At the DFT-r2SCAN level, VCr2Si6 [I4/mmm] shows a phonon-limited resistivity at 300 K along the best direction in r2SCAN of 23.78 μΩ cm, a ratio of the highest to the lowest resistivity by direction in r2SCAN of 5.61, a phonon-limited resistivity at 77 K by Ziman's formula in r2SCAN of 2.14 μΩ cm, a rise of the phonon-limited resistivity with temperature at 300 K of 0.437 % per K, a Drude lifetime of the electrons at 300 K in r2SCAN of 22.6 fs and a plasma energy in r2SCAN of 2.57 eV.

According to DFT-r2SCAN, CoNi3Be5 [I4mm] has a phonon-limited resistivity at 300 K along the best direction in r2SCAN of 8.12 μΩ cm, a ratio of the highest to the lowest resistivity by direction in r2SCAN of 1.44, a phonon-limited resistivity at 77 K by Ziman's formula in r2SCAN of 0.68 μΩ cm, a rise of the phonon-limited resistivity with temperature at 300 K of 0.454 % per K, a Drude lifetime of the electrons at 300 K in r2SCAN of 24.4 fs and a plasma energy in r2SCAN of 4.71 eV.